Cd3ZnSe4 in P-43m by r2SCAN+rVV10 → K_0 57 GPa
Nb₃VAu₂ in P-1 by PET-OMAD-S (machine-learned potential) → K_0 175 GPa
Zr₅CuSn₃ in P6₃/mcm by r2SCAN → K_0 118 GPa
Sc₂Ru₂Al in Immm by r2SCAN → K_0 133 GPa
Ti5Ga2 in Imma by PBEsol → K_0 127 GPa
C₆H₁₂Ga₄O₁₈P₆ in P-1 by r2SCAN+rVV10 → K_0 41 GPa
Ra₂InSb₂F in P4₂/mcm by r2SCAN → K_0 34 GPa
V₂CrMn in Fm-3m by PBEsol → K_0 252 GPa
Rh₄Ge₃As in Pm by r2SCAN → K_0 178 GPa
InGa2AlO6 in Pna21 by r2SCAN → K_0 181 GPa
Hf₃Mn₂In in P4/mmm by r2SCAN → K_0 142 GPa
Ti2TaSi2 in P4/mbm by r2SCAN → K_0 175 GPa
TiMo₃ in Immm by r2SCAN → K_0 226 GPa
SrNd₂BeO₅ in Pna2₁ by r2SCAN → K_0 148 GPa
Y₅Ga₄ in C2/m by r2SCAN → K_0 64 GPa
Hf₂IrIn in P4/mmm by r2SCAN → K_0 141 GPa